Within r2SCAN meta-GGA, orthorhombic In3AlRh2Ir2Fe4Hf4 [Fmm2, #42] is found to have a volume of the unit cell of 991.6 Å³ and a number of formula units Z of 4.
Within PET-OMat-S (machine-learned potential), Sc3Fe2Cu6Ni [R-3m] is found to have a volume of the unit cell (hexagonal axes) of 511.1 Å³, a number of atoms in the cell of 36 and a volume per atom of 14.20 Å³.
rhombohedral MgPb4Se3Te2 [R-3m, #166] was studied in r2SCAN meta-GGA, where its volume of the unit cell (hexagonal axes, 30 atoms) equals 891.5 Å³.
Within DFT (PBEsol), orthorhombic Y4IrSe3 (yttrium iridium selenide) [Cmmm, #65] is found to have a volume of the unit cell of 375.8 Å³, a number of formula units Z of 2 and a volume per atom of 23.49 Å³.
Within PBE0, NiIn7Si4F24 [P-42m] is found to have a volume of the unit cell (36 atoms) of 675.0 Å³.
monoclinic TaVP4 (tantalum vanadium phosphide) [Cm, #8] was studied in r2SCAN meta-GGA, where its volume of the unit cell (Z = 2) equals 177.8 Å³.
rhombohedral ScY2AlO6 (scandium yttrium aluminum oxide) [R3, #146] was studied in DFT-LDA, where its volume of the unit cell (hexagonal axes, Z = 3) equals 350.3 Å³.
monoclinic ZnCu2SiTe3S [Pc, #7] was studied in r2SCAN meta-GGA, where its volume of the unit cell equals 387.0 Å³, its number of atoms in the cell equals 16 and its volume per atom equals 24.18 Å³.
Within r2SCANh, orthorhombic LiBH4 is found to have a volume of the unit cell of 205.4 Å³ and a number of formula units Z of 4.
tetragonal Au5PbGe (gold lead germanide) [P4/mmm, #123] was studied in HSE06 hybrid DFT, where its volume of the unit cell equals 139.7 Å³, its number of formula units Z equals 1 and its volume per atom equals 19.96 Å³.
hcp Ru [P63/mmc] was studied in PW91, where its volume of the unit cell (2 atoms) equals 27.50 Å³.
Within r2SCAN meta-GGA, rhombohedral intermetallic MoZn3Ga3 [R3, #146] is found to have a volume of the unit cell (hexagonal axes, Z = 3) of 325.9 Å³.
Within DFT (PBE), hexagonal NaSnN (sodium tin nitride) [P6_3mc, #186] is found to have a volume of the unit cell (Z = 2) of 108.1 Å³.
Within DFT (PBEsol), orthorhombic intermetallic La6Cd3In [Pmm2, #25] is found to have a volume of the unit cell of 301.3 Å³ and a number of formula units Z of 1.
Within r2SCAN meta-GGA, monoclinic PbNb2O6 (lead niobium oxide) [C2/m, #12] is found to have a volume of the unit cell of 267.5 Å³ and a number of atoms in the cell of 18.
Within DFT (PBEsol), rhombohedral CuNiSi4 (copper nickel silicide) [R-3m, #166] is found to have a volume of the unit cell (hexagonal axes, Z = 3) of 248.9 Å³ and a volume per atom of 13.83 Å³.
Within r2SCAN meta-GGA, orthorhombic ErCoSi2 (erbium cobalt silicide) [Cmcm, #63] is found to have a volume of the unit cell of 252.1 Å³ and a number of atoms in the cell of 16.
Within SCAN+rVV10, reidite (ZrSiO4) is found to have a volume of the unit cell of 234.9 Å³ and a number of atoms in the cell of 24.
hexagonal InPO4 [P6_222, #180] was studied in MACE-MPA-0 (machine-learned potential), where its volume of the unit cell equals 337.4 Å³ and its number of formula units Z equals 3.
Within r2SCAN+rVV10, D019 WIr3 [P63/mmc] is found to have a volume of the unit cell of 114.6 Å³, a number of formula units Z of 2 and a volume per atom of 14.33 Å³.
Within PBEsol+D3, monoclinic LiNa2AgO2 (lithium sodium silver oxide) [C2/c, #15] is found to have a volume of the unit cell (24 atoms) of 339.5 Å³.
trigonal CsNa2I3 (cesium sodium iodide) [P-3m1, #164] was studied in DFT (PBEsol), where its volume of the unit cell (6 atoms) equals 235.7 Å³.
Within r2SCAN+rVV10, monoclinic BC2N [Cm, #8] is found to have a volume of the unit cell of 350.4 Å³ and a number of formula units Z of 10.
Within PET-OMat-S+D3(BJ) (machine-learned potential), rhombohedral Sn3Ga3CaSr2H3 [R3, #146] is found to have a volume of the unit cell (hexagonal axes, 36 atoms) of 749.0 Å³ and a volume per atom of 20.80 Å³.
Fe4ZnGa [C2/m] was studied in r2SCAN meta-GGA, where its volume of the unit cell (12 atoms) equals 146.0 Å³.
Within DFT-LDA, CuAu-I ordered GaInAs2 is found to have a volume of the unit cell of 98.88 Å³ and a number of formula units Z of 1.
Within DFT (PBEsol), orthorhombic Ti2PtRuSi2 (titanium platinum ruthenium silicide) [Pmn2_1, #31] is found to have a volume of the unit cell (12 atoms) of 172.4 Å³ and a volume per atom of 14.37 Å³.
Within r2SCAN meta-GGA, orthorhombic AlNdSrBaSe5 [Fmmm, #69] is found to have a volume of the unit cell of 1964 Å³ and a number of atoms in the cell of 72.
trigonal RbSrDyCl6 (rubidium strontium dysprosium chloride) [P-31c, #163] was studied in r2SCAN+rVV10, where its volume of the unit cell equals 604.4 Å³, its number of formula units Z equals 2 and its volume per atom equals 33.58 Å³.
tetragonal Lu2CoAl4Ge2 (lutetium cobalt aluminum germanide) [I4/mmm, #139] was studied in r2SCAN meta-GGA, where its volume of the unit cell (18 atoms) equals 315.9 Å³.
Within PET-MAD-S 1.6 (machine-learned potential), monoclinic In4ISe2S [Cm, #8] is found to have a volume of the unit cell (16 atoms) of 490.4 Å³.
Within AM05, NbRu2Al [P4/mmm] is found to have a volume of the unit cell (4 atoms) of 57.22 Å³ and a volume per atom of 14.31 Å³.